First-principles data

Crystal & Space group & Case & Functional & Remark & Result & experiment \\
\hline
Al$_2$Ga$_2$Sr & I4/mmm & - & DFT (r2SCAN) & - & unscreened intraband plasma energy 4.37 eV; lowest bare plasma energy over all polarisations 2.84 eV; lowest bulk plasmon energy 13.32 eV; absorptance averaged over the solar spectrum in the opaque limit 42 %; visible light transmission (VLT) through a 10 nm film 13 %; energy width ΔE of the hyperbolic window 0.10 eV & - \\
Ba3B2N4 & P212121 & - & DFT (r2SCAN) & - & max. thickness-shear k² 1.2 %; maximum clamped-film piezoelectric constant e$_{31}$,f 0.24 C m⁻²; maximum thin-film energy harvesting figure of merit 0.42 GPa & - \\
GaAl$_2$Ag$_3$Sc$_3$Li$_3$ & Imm2 & -0.5% biaxial strain parallel to (001) & DFT (PBEsol) & doubtful: so small a gap may close between the k-points & computed energy gap 0.0 eV & - \\
Ba2MgBiSb & Cmc21 & interstitial H, in the growth that favours it most & r²SCAN+rVV10 with HSE06 band edges & - & formation energy (E$_F$ = E$_g$/2) 1.14 eV & - \\
CrCePb$_2$O$_6$ & P2$_1$/c & - & r²SCAN+U & - & E$_{hull}$ 163 meV/atom; crystallographic density D$_x$ 8.35 g/cm3 & - \\
NiMn2TiO6 & R3 & - & r²SCAN+U & - & largest atomic magnetic moment 4.09 μB; μ$_{0M}$ 0.00 T; min(E$_{non}$-FM) − E$_{FM}$ -38 meV per magnetic atom & - \\
chalcopyrite cadmium tin phosphide & I$\bar{4}$2d & - & hybrid DFT (HSE06) & - & computed smallest direct gap 1.20 eV; computed E$_g$^SOC 1.19 eV & band gap = 1.17 eV (chalcopyrite), band gap = 1.17 eV (chalcopyrite, 298 K, direct) \\
HfV$_3$CN$_3$ & P4/mmm & - & PET-OMat-S (machine-learned potential) & - & C44 133.0 GPa; Poisson's ratio from the Hill-averaged bulk and shear moduli 0.229; aggregate compressional wave velocity V$_P$ 7.595 km/s; transverse sound velocity v$_t$ of the polycrystalline aggregate 4.501 km/s; Debye temperature from elastic constants 694.0 K & - \\
Al$_2$CoFe & P4/mmm & - & SCAN+rVV10 & doubtful & enthalpy of formation -0.5 eV atom⁻¹ & - \\
Pd$_5$TiSi$_4$ & P4/mmm & - & BEEF-vdW & - & enthalpy of formation -0.3 eV atom⁻¹ & - \\
Y2ScAgO & P4/mmm & - & DFT (r2SCAN) & - & 2p orbital population per O atom (occupied states) 4.9; occupied O 2p band centre relative to E$_F$ -6.69 eV & - \\
hexagonal Ti$_2$InN(10$\bar{1}$0) on a cubic boron phosphide (110) substrate & - & - & r²SCAN+rVV10 & - & shortest nearest-neighbour distance across the interface 2.38 angstrom; interface dipole barrier -1.17 eV & - \\
YLa$_2$S$_3$ & P$\bar{3}$m1 & - & DFT (r2SCAN) & - & interband ε$_2$ at 3 eV 1.7; interband ε$_2$ at 5 eV 3.5 & - \\
strontium peroxide & Cmcm & +2% biaxial strain parallel to (001) & HSE06+BSE & - & E$_b$^exc of the direct-exciton ground state 2.764 eV & - \\
Sr2Sn3O8 & C2/m & at 600 K & DFT (r2SCAN) & - & median mean free path of heat-carrying phonons 34 nm; median speed of heat-carrying phonons 2.9 km/s; κ-weighted median phonon relaxation time 9.7 ps & - \\
ordered MnFe$_2$Si$_{0.5}$Ge$_{0.5}$ & P4/mmm & m/n superlattice, m = 1, n = 1 & TM & - & near-Fermi-level density of states (DOS, window half-width ≈ 0.4 eV) 0.679 states/eV per atom; near-E$_F$ spin polarization -8.18 %; max. atomic spin moment m$_s$ 2.471 μB & - \\
Pt$_5$Fe & C2/m & - & DFT (r2SCAN) & - & B$_0$ 251 GPa & - \\
gallium nitride (10$\bar{1}$0) contacted by cobalt distannide & - & - & DFT (r2SCAN) & - & specific interfacial energy 1.58 J/m^2 & - \\
Fm-3m TaN(100) on P63mc CdS(11-20) & - & - & r²SCAN+rVV10 & - & shortest nearest-neighbour distance across the interface 2.56 angstrom; interface dipole barrier -1.52 eV & - \\
ThPbRa$_2$O$_6$ & R$\bar{3}$ & - & DFT (r2SCAN) & - & mean Bader charge on radium atoms 1.62 e; mean Bader charge on lead atoms 2.10 e; mean Bader charge on thorium atoms 2.67 e; mean Bader charge on oxygen atoms -1.33 e & - \\
sillenite Bi$_{12}$GeO$_{20}$ & - & (3 1 0) facet & DFT (r2SCAN) & - & surface energy γ 0.6 J/m^2 & - \\
Zn$_4$PdSr & Pmma & - & DFT (r2SCAN) & - & unscreened intraband plasma energy 4.97 eV; lowest bare plasma energy over all polarisations 3.44 eV; lowest bulk plasmon energy 10.88 eV; plasmonic FOM (−Re ε/Im ε) at 633 nm 1.1; absorptance averaged over the solar spectrum in the opaque limit 28 %; visible light transmission (VLT) through a 10 nm film 37 % & - \\
Ag$_2$SeF$_6$ & C2/m & - & DFT (r2SCAN) & has imaginary modes & high-frequency dielectric constant 3.31; optical refractive index 1.82; birefringence 0.068; reflectivity below the band gap 0.084; electronic polarizability α$_e$ 13.6 Å³ per formula unit; maximum polar-mode LO frequency ω$_{LO}$ 496 1/cm & - \\
orthorhombic triiron boride & - & - & DFT (r2SCAN) & - & shear elastic modulus 107 GPa; elastic modulus (E) 275 GPa; Poisson's ratio 0.29; crystallographic density D$_x$ 7.45 g/cm3; B 213 GPa; universal anisotropy 0.32 & Fe3B (tetragonal, I-4): density = 7.3 g/cm³ (theoretical density); Fe3B (amorphous): Young's modulus = 178 GPa, Poisson's ratio = 0.32 (293 K) \\